Compound, Functional, Remark, Wetting angle [°]
Ir(111) bonded to rock salt-structured TaN(001), r2SCAN+rVV10, this method failed its lab check, 57